Calculated properties

| Crystal | Space group | Case | Theory | Remark | Result |
|---|---|---|---|---|---|
| I4/mmm In (101)/Fm-3m HoAs (100) interface, lattice match 2 | - | - | r2SCAN+rVV10 | - | work of separation 0.876 J m⁻²; smallest cross-interface atomic separation 2.82 angstrom; contact potential difference Φ(In) − Φ(HoAs) -0.0960 eV |
| Ni2Ir | Cmcm | - | r2SCAN meta-GGA | - | σ_abs/V for a small spherical nanoparticle in water at λ = 400–700 nm 9.6 μm²/μm³; σ_abs/V for a small spherical nanoparticle in water at λ = 700–1350 nm 2.5 μm²/μm³ |
| VOBr2 | Immm | - | r2SCAN+U+rVV10 | - | m_h* (∥ layers) 0.51 m0; valence-band density-of-states effective mass 0.76 m0; VB effective density of states at 300 K 1.7e+19 cm⁻³; VB1–VB2 splitting in the spin channel of the VBM 0.34 eV; energy offset to the valence-band maximum of the other spin channel 0.09 eV |
| ScAlCr2S6 | R3 | - | r2SCAN meta-GGA | - | unsigned quadrupole coupling constant (QCC) of Al 0.859 MHz; highest nuclear quadrupole resonance frequency of aluminum 0.258 MHz |
| tetragonal MgPtIn | I4mm, No. 107 | - | DFT-LDA | doubtful: it includes the strain energy of another functional's geometry | formation energy from the elements -0.55 eV atom⁻¹ |
| orthorhombic Zr3CP | Cmcm, No. 63 | - | r2SCAN meta-GGA | - | bulk resistivity times mean free path along the axis where the product is largest 27.9 ×10⁻¹⁶ Ω m² |
| orthorhombic CaMg2Se3 | Immm, No. 71 | at T = 300 K | r2SCAN meta-GGA | - | lattice contribution to the thermal conductivity 3.1 W/mK; phonon thermal conductivity of the isotopically pure crystal 3.1 W/mK; lattice thermal conductivity including grain-boundary scattering (100 nm grains) 2.2 W/mK; phonon thermal diffusivity D_ph 1.8 mm²/s; constant-volume heat capacity 1.75 MJ/(m³ K); anharmonic linewidth/frequency (heat-capacity-weighted, %) 4.9 |
| non-crystalline B2O3–GeO2–SiO2 (38.9 mol% B2O3, 52.8 mol% GeO2, 8.3 mol% SiO2) | - | - | r2SCAN+rVV10 | a learned potential made the glass | gravimetric density 2.697 g/cm3; elastic modulus 32.456 GPa; mean coordination of the cations 3.454; mean bond length 1.555 angstrom; E_form -2.197 eV atom⁻¹ |